Simulation summary

We ran r2SCAN+rVV10 on La4AsPS2 in P2/m and found that its La-5d N(EF) per eV per La atom is 0.53, its La-4f N(EF) per eV per La atom is 0.094, its As-4s N(EF) per eV per As atom is 0.001, its As-4p N(EF) per eV per As atom is 0.075, its P-3p N(EF) per eV per P atom is 0.064 and its S-3p N(EF) per eV per S atom is 0.050. We ran r2SCAN+rVV10 on BaSrTeS in R3m and found that its bulk elastic modulus is 41 GPa.